First-principles data

Formula, Symmetry, Case, Functional, Remark, Result, experiment
tetragonal Cu2MnHfS4, I-42m, -, r²SCAN and PBEsol+U, -, static dielectric constant 10.6, -
orthorhombic WMoB2, Pmc21, -, r2SCAN meta-GGA, -, formation energy -0.42 eV/atom, -
orthorhombic V2Fe3Rh3, Pmmm, -, r2SCAN meta-GGA, -, net magnetic moment 0.77 μB/atom, -
orthorhombic SrPd5Te2, Immm, -, r2SCAN meta-GGA, -, field gradient Vzz (Sr) 2.77 ×10²¹ V/m²; field gradient's asymmetry (Sr) 0.25; quadrupole coupling size (Sr) 20.4 MHz; highest NQR line (Sr) 3.39 MHz; field gradient Vzz (Te) -7.72 ×10²¹ V/m²; field gradient's asymmetry (Te) 0.03, -
orthorhombic Sr2Pb(102) surface, Pnma, -, r2SCAN meta-GGA, -, surface energy 0.61 J/m2, -
alpha-SrSiO3, C2/c, "(001) biaxial strain, ε = +3.6%", HSE06 hybrid DFT, -, computed band gap 6.18 eV, -
orthorhombic Hf3CN(100) surface, Fddd, -, r2SCAN meta-GGA, -, work function 3.45 eV, -
ZnIn2TeSe3, P1, -, r²SCAN and r²SCAN+rVV10, -, largest Pockels coefficient 6.20 pm/V; largest n3r 124 pm/V; largest n3r over the permittivity along the field 11.4 pm/V, -
cubic Y12Co6Ni, Im-3, -, r2SCAN meta-GGA, -, volume 23.5 Å³/atom, -
tetragonal Ca2Ni4GaSi3, P-4m2, -, r2SCAN meta-GGA, -, bulk modulus 116 GPa, -
hexagonal Lu5Si3, P63/mcm, -, r2SCAN meta-GGA, -, interband ε2 (0.5 eV) 28; interband ε2 (0.75 eV) 21; interband ε2 (1 eV) 19; interband ε2 (1.25 eV) 20; interband ε2 (1.5 eV) 18; interband ε2 (2 eV) 22, -
rhombohedral Ni2ScSbO6, R3, -, r²SCAN+U shifted to the HSE06 gap, -, refractive index at long wavelengths 2.02; electronic permittivity 4.07; refractive index at 589 nm 2.06; birefringence at long wavelengths 0.021; birefringence at 589 nm 0.022; Abbe number 34, -
wurtzite-derived Mg2SbN3, -, Li_Mg, r²SCAN with HSE06 band edges, further charges may be stable, unpaired electrons (charge +1) 0.00; unpaired electrons (charge 0) 1; unpaired electrons (charge -1) 0.00, -
monoclinic AuSbTe4, C2/m, -, HSE06 hybrid DFT, -, computed band gap 0.00 eV, -
triclinic Sr7Ca2Al3O12F3, P1, -, r²SCAN shifted to the HSE06 gap, -, refractive index at long wavelengths 1.75; electronic permittivity 3.08; refractive index at 589 nm 1.78; birefringence at long wavelengths 0.008; birefringence at 589 nm 0.009; Abbe number 53, -
SrEuAg2Te2F2, P4mm, -, r2SCAN meta-GGA, -, mean Bader basin volume (Ag) 20.6 Å³; mean Bader basin volume (Sr) 18.1 Å³; mean Bader basin volume (Eu) 19.8 Å³; mean Bader basin volume (Te) 36.3 Å³; mean Bader basin volume (F) 14.2 Å³, -
Y2Ag2TeSe3, Cm, -, r²SCAN+rVV10, -, elastic constant (C46) -2.3 GPa, -
orthorhombic TiNi6Al6, Immm, -, r2SCAN meta-GGA, -, site moments (Ti) 0.66 μB, -
hexagonal W2Se3S, P-6m2, holes in the valence band, r²SCAN + SOC, "The undoped crystal's own electrons and holes change the coefficient by 10 μV/K or more up to 10¹⁸ per cm³ at 600 K and up to 10¹⁹ at 900 K, and the second set's often at heavier doping and lower temperature too. Those values, of which some even have their sign reversed, hang on the gap, and on giving electrons and holes the same relaxation time. r2SCAN usually makes a gap too narrow. HSE06 gives these bands a gap of 0.77 eV", Seebeck coefficient at 600 K (doping 1e+18 per cm³) 416 μV/K; Seebeck coefficient at 600 K (doping 1e+19 per cm³) 418 μV/K; Seebeck coefficient at 600 K (doping 1e+20 per cm³) 226 μV/K; Seebeck coefficient at 600 K (doping 1e+21 per cm³) 64 μV/K, -
hexagonal CaPt3Ge2, P6/mmm, -, r2SCAN meta-GGA, -, formation energy -0.69 eV/atom, -
monoclinic CoSc6Se5, C2/m, -, HSE06 hybrid DFT, -, computed band gap 0.26 eV, -
tetragonal Sr2Ca2Sb2S, I4/mmm, cell parameters taken from Sr2Ca2Bi2S, r2SCAN meta-GGA, -, computed smallest direct gap 1.508 eV, -
monoclinic MgBi, C2/m, -, r²SCAN+rVV10, -, field gradient Vzz (Mg) -1.07 ×10²¹ V/m²; field gradient's asymmetry (Mg) 0.55; quadrupole coupling size (Mg) 5.13 MHz; highest NQR line (Mg) 1.46 MHz; field gradient Vzz (Bi) -50.7 ×10²¹ V/m²; field gradient's asymmetry (Bi) 0.98, -
TbPdGa, Pnma, -, r2SCAN meta-GGA, -, electron phonon coupling lambda 0.57; three lowest branches share of lambda 32 %; superconducting temperature without 4f moments 1.2 K; superconducting temperature anisotropic without 4f moments 1.2 K; superconducting temperature by McMillan's formula without 4f moments 1.4 K; superconducting temperature by Allen and Dynes formula without 4f moments 1.4 K, -
tetragonal rutile SnO2, -, nearest-neighbor F_O–Ga_Sn pair, HSE06 hybrid DFT, -, net spin moment (charge +1) 1 μB; net spin moment (charge 0) 0 μB, -
rhombohedral SnGe4SSe4, R3m, -1% uniaxial strain parallel to [0001], HSE06 hybrid DFT, -, "computed smallest direct gap 0.632 eV; energy relative to the unstrained cell 0.168 meV/atom; uniaxial stress, positive in tension -0.230 GPa", -
tetragonal MgZrPd6, P4/mmm, -, r2SCAN meta-GGA, -, bulk modulus 159 GPa, -
cuprite (Cu2O), -, -, r2SCAN meta-GGA, -, formation energy -0.47 eV/atom, "formation enthalpy = -40.3 kcal/mol (cuprite, 298 K)"
tetragonal KLa2PtO5, P4/mbm, -, r2SCAN meta-GGA, -, energy above hull 28 meV/atom; cohesive energy 5.69 eV/atom; density 6.92 g/cm³; formation energy with spin-orbit coupling -2.530 eV/atom, -
monoclinic Zr3CS3, P21/m, -, r2SCAN meta-GGA, -, states at the Fermi level per eV per atom of its element (Zr 4d) 0.42; states at the Fermi level per eV per atom of its element (C 2p) 0.041; states at the Fermi level per eV per atom of its element (S 3p) 0.073, -
orthorhombic K2CaCdP2, Ibam, -, HSE06 hybrid DFT, -, computed least direct gap 2.07 eV; computed band gap with spin-orbit coupling 1.82 eV, -
SiC3.167 glass (ρ = 2.049 g/cm³), -, -, r²SCAN+rVV10, a learned potential made the glass, Young's modulus 154.050 GPa; mean coordination 3.235; mean bond length 1.708 Å; formation energy 0.592 eV/atom; pressure -5.281 GPa, -